Calculated properties

olivine MgMnSiO₄, temperature: 600 K
functional: r2SCAN+U
50% thermal conductivity accumulation frequency: 86 cm^-1
90% thermal conductivity accumulation frequency: 307 cm^-1

Ir4Sb4TeS3 in R3
functional: r2SCAN
reciprocal of the direction-averaged inverse hole effective mass: 0.453 m_e
median energy of optical excitations: 3.781 eV

Fm-3m Xe(110) on P212121 GeF2(011)
functional: r2SCAN+rVV10
separation work: 0.113 J/m²
smallest cross-interface atomic separation: 3.46 angstrom
dipole-induced potential shift at the interface: -0.108 eV

Nb₄AuC₂S in #187
functional: r2SCAN
unscreened intraband plasma energy: 3.67 eV
minimum unscreened plasma energy over polarizations: 2.77 eV
lowest-energy plasmon: 20.63 eV
−Re(ε)/Im(ε) at a wavelength of 633 nm: 0.23
solar absorptance at zero transmittance: 39 %
luminous transmittance T_lum for a 10 nm thin film: 26 %

Sr₂Ir₄GeSb₃ in #115
functional: r2SCAN
⟨V_Bader⟩(Sr): 17.8 Å^3
⟨V_Bader⟩(Ir): 24.3 Å^3
⟨V_Bader⟩(Ge): 16.6 Å^3
⟨V_Bader⟩(Sb): 20.9 Å^3

CsSmSiS₄ in #19, N at the S position, 4a site (0.11, 0.25, 0.85), most favorable growth conditions for the defect
functional: r2SCAN+rVV10 with HSE06 band edges
defect formation enthalpy with the Fermi energy at midgap: 1.91 eV

ZrSiO4 in I41/amd, He migration by the interstitial mechanism, zircon-type, charge 0
functional: r2SCAN
migration barrier along [0 0 1]: 0.05 eV
three-dimensional diffusion barrier (upper limit): 0.47 eV

Mg₅In₄Ga in #123
functional: r2SCAN
real part ε_1 of the complex permittivity for 633 nm light: -24
imaginary permittivity ε″ at 633 nm: 36